DFT results

Formula, Space group, Case, experimental value, Functional, Remark, Result
C14H16N4O3, P-1, -, -, r2SCAN+rVV10, -, E above hull 162 meV atom⁻¹; cohesive energy 4.92 eV/atom; volumetric mass density 1.55 g/cm³
GaLiSi2O6, C2/c, silicon on the gallium site, -, r2SCAN with HSE06 band edges, "further charges may be stable; The perfect crystal gains by a distortion that a defect or a carrier set off in another calculation, so it is probably unstable at 0 K, and these numbers are for the undistorted form", number of unpaired electrons in the +1 charge state 0.00; number of unpaired electrons in the 0 charge state 1
InTaMg2, P4/mmm, on the lattice of Mg2HfIn, -, HSE06, -, "near-Fermi-level density of states (DOS, window half-width ≈ 0.2 eV) 0.295 states/eV per atom; ⟨vF⟩ 5.722 10⁵ m/s"
monoclinic sodium vanadyl phosphate, -, -, -, r2SCAN+U, -, V NQCC (absolute value) 1.31 MHz; V NQR frequency ν_NQR (highest line) 0.268 MHz; EFG tensor eigenvalue Vzz for P -0.57 ×10²¹ V/m²; quadrupole asymmetry parameter for phosphorus 0.62
hexagonal Ru(10-11)/monoclinic AsS2(100) stack, -, -, -, r2SCAN+rVV10, -, shortest interatomic distance across the interface 2.26 angstrom; interfacial dipole energy 0.34 eV
ordered Hg0.5Cd0.5Te, P3221, -, -, HSE06+D3, -, calculated minimum direct band gap 1.44 eV; volumetric mass density 8.02 g/cm³
Sn2CaS3, I4/mmm, -, -, r²SCAN, -, mn* parallel to the (001) plane 0.16 m0; effective mass of electrons along the crystallographic c axis 2.1 m0
GeSb2Se4, R-3m, valence-band holes, -, HSE06+SOC, -, thermopower at 300 K for a doping level of 1e+18 cm⁻³ 277 μV K⁻¹; thermopower at 300 K for a doping level of 1e+19 cm⁻³ 122 μV K⁻¹; thermopower at 300 K for a doping level of 1e+20 cm⁻³ 95 μV K⁻¹; thermopower at 300 K for a doping level of 1e+21 cm⁻³ 37 μV K⁻¹
K2RbAsCl6, R3, -, -, r2SCAN+rVV10, -, E(VB) − E(VB−1) 0.85 eV
Ru7Al, Fm-3m, +4.5% shear strain between [110] and [001], -, r²SCAN, -, shearing stress 8.224 GPa
MnLi3O3, P42/mnm, -, -, r²SCAN, -, r2SCAN BTE mean free path Λ50 at 50% thermal conductivity accumulation at 300 K 39.1 nm; fractional four-phonon contribution to the inverse lifetime of heat-carrying phonons at 300 K from Boltzmann transport theory at the r2SCAN level 17.9 %
Na2MnI2Br2, Cmmm, -, -, HSE06, -, calculated minimum direct band gap 3.71 eV; calculated Eg^SOC 3.65 eV
In2Zn3Sr3, Cmcm, -, -, r²SCAN, -, width of the energy range where the principal components of Re ε differ in sign 0.00 eV; mean imaginary dielectric constant ε₂ due to interband transitions at wavelengths of 800 to 2500 nm 32
ordered Ta1.5Nb1.5Rh, Pmm2, -, -, r²SCAN, -, calculated band gap 0.0 eV
Ge2N2O, Cmc21, -0.8% biaxial strain in the (001) plane, "Ge2N2O (phase not stated): refractive index 1.8 (film, GeO2 layer nitrided by long ammonia anneal)", PBEsol, -, lowest zone-center optical phonon frequency (negative if imaginary) 135.6 cm-1; mean electronic dielectric constant ε∞ 4.167; direction-averaged n(0) 2.041
SnBe2GeAs4, I-4, +2% biaxial strain in the (001) plane, -, PET-OMat-S (machine-learned potential), -, lowest zone-center optical phonon frequency (negative if imaginary) 87.39 cm-1
PaTl2I4Br2, C2/m, -, -, r2SCAN+rVV10, -, E above hull 24 meV atom⁻¹; cohesive energy 3.37 eV/atom; volumetric mass density 6.05 g/cm³; formation energy per atom including spin-orbit coupling -1.059 eV/atom
InBa5Ge2, I4/mcm, -, -, r²SCAN, -, Js 0.029 T; spin polarization ratio at the Fermi level -63 %
GaPd12Y3, P4/mmm, -, -, r²SCAN, -, reflectance at 450 nm 56 %; reflectance at 550 nm 52 %; reflectance at 633 nm 50 %; reflectance at 650 nm 49 %
K3NpF8, I4/mmm, -, -, HSE06, -, calculated minimum direct band gap 3.43 eV
Ti2LiNa3F12, P-421c, -, -, r2SCAN+SOC, -, spin-splitting energy ΔE (VB) 10 meV; spin splitting of the conduction band 0.00 meV
PdPtTa2, Cmmm, +0.5% biaxial strain in the (001) plane, -, HSEsol, -, atomic volume 16 Å³/atom
RbKH2F4, I422, -, -, HSE06+BSE, -, EB of the lowest-lying direct exciton 1.954 eV; first bright exciton energy EX 7.179 eV; refractive index at 589 nm including excitonic effects 1.430
CrSbTe3, Pnma, -, -, HSE06, -, calculated minimum direct band gap 1.01 eV; calculated Eg^SOC 0.83 eV
Hg2Cd5Zn3Se2Te8, Pm, -, -, r²SCAN, doubtful: it includes the strain energy of another functional's geometry, ΔHf -0.5 eV/atom
SnCdSbP, I212121, -, -, HSE06, -, calculated minimum direct band gap 0.32 eV
Hg2Au2RbCs, P-3m1, -, -, r²SCAN, -, mean Bader atomic volume of cesium 37.9 Å^3; mean Bader atomic volume of rubidium 27.0 Å^3; mean Bader atomic volume of gold 36.2 Å^3; mean Bader atomic volume of mercury 33.4 Å^3
cubic AuZn(100)/rhombohedral Sb2Te2Se(0001) stack, -, -, -, r2SCAN+rVV10, -, shortest interatomic distance across the interface 2.71 angstrom; interfacial dipole energy 0.246 eV
wurtz-stannite CdAg2GeS4, -, -, -, "r2SCAN+rVV10, averaged at 300 K", -, ⟨mh*⟩ 0.86 m0
Si2CN4, Aea2, -, -, HSE06, -, calculated band gap 5.8 eV
calcium orthostannate, Pbam, "missing oxygen atom, site 4g at 0.23 0.05 0", -, r2SCAN with HSE06 band edges, further charges may be stable, "PL FWHM (300 K, hole capture, initial charge +1) 0.65 eV"
WRh3, P63/mmc, -, -, PBEsol, doubtful: two programs disagree under PBEsol, index of refraction at 589 nm 5.617; k (193 nm) 2.541